Q: What does optB86b-vdW give for AuAlTe2 (I-42d) (remark: doubtful: the gap is so narrow that the bands may be inverted)?
A: The hole effective mass (harmonic mean over directions) is 0.068 m0.

Q: What does rVV10 give for C<sub>16</sub>H<sub>8</sub>Te<sub>3</sub> (P2<sub>1</sub>2<sub>1</sub>2<sub>1</sub>, no. 19) (remark: doubtful)?
A: The hole effective mass (harmonic mean over directions) is 2.288 m0.

Task: estimate the v2-sregTM result for ordered Sn<sub>0.25</sub>Ge<sub>0.25</sub>Si<sub>0.5</sub>O<sub>2</sub> (C2/m, no. 12).
Answer: hole effective mass (harmonic mean over directions) 1.331 m0

Q: What does TASK give for In<sub>3</sub>PO<sub>7</sub> (R3m, no. 160) (remark: doubtful)?
A: The hole effective mass (harmonic mean over directions) is 2.953 m0.

Task: estimate the r2SCAN+D3(BJ)-ATM result for SnSr<sub>2</sub>O<sub>2</sub>Se<sub>2</sub> (C2/m, no. 12).
Answer: hole effective mass (harmonic mean over directions) 0.907 m0

Q: What does rev-vdW-DF2 give for GeAt2 (P63mc)?
A: The hole effective mass (harmonic mean over directions) is 1.151 m0.

Task: estimate the HSEsol result for CH3Br (P21/c) (remark: doubtful).
Answer: hole effective mass (harmonic mean over directions) 2.935 m0

Q: What does hybrid DFT (HSE06) give for NbScSr<sub>2</sub>O<sub>6</sub> (Fm-3m, no. 225) (remark: doubtful)?
A: The hole effective mass (harmonic mean over directions) is 1.241 m0.

Q: What does DFT-PBEsol give for ZrCs<sub>2</sub>Br<sub>5</sub>Cl (Cm, no. 8) (remark: doubtful)?
A: The hole effective mass (harmonic mean over directions) is 1.252 m0.

Task: estimate the DFT (LDA) result for LaInS3 (Pnma).
Answer: hole effective mass (harmonic mean over directions) 0.530 m0

Q: What does DFT (r2SCAN) give for Pd<sub>3</sub>Ti<sub>3</sub>Ge<sub>2</sub>Si (Imm2, no. 44)?
A: The hole effective mass (harmonic mean over directions) is 0.796 m0.

Task: estimate the rVV10 result for C<sub>4</sub>H<sub>4</sub>N<sub>8</sub>O<sub>2</sub> (P2<sub>1</sub>/c, no. 14) (+1.2% uniaxial strain along [001]).
Answer: hole effective mass (harmonic mean over directions) 3.144 m0

Q: What does DFT (LDA) give for AuRb<sub>4</sub>Br<sub>2</sub>Cl (P2/m, no. 10) (remark: doubtful)?
A: The hole effective mass (harmonic mean over directions) is 1.532 m0.

Q: What does mTASK give for Zn<sub>3</sub>Be<sub>2</sub>Se<sub>5</sub> (R3m, no. 160)?
A: The hole effective mass (harmonic mean over directions) is 0.430 m0.

Task: estimate the r2SCAN+rVV10 result for Pb<sub>2</sub>SeBr<sub>2</sub> (R-3m, no. 166) (-2.4% uniaxial strain along [1-100]).
Answer: hole effective mass (harmonic mean over directions) 0.517 m0, ΔE vs. the undeformed cell 2.023 meV per atom and σ (uniaxial, tension positive) -0.791 GPa

Q: What does rev-vdW-DF2 give for MgCaP<sub>2</sub>Te<sub>3</sub>Se<sub>3</sub> (P1, no. 1) (remark: doubtful)?
A: The hole effective mass (harmonic mean over directions) is 0.750 m0.

Task: estimate the DFT-PBEsol result for BiHgSrNa (F-43m, no. 216) (remark: doubtful).
Answer: hole effective mass (harmonic mean over directions) 0.259 m0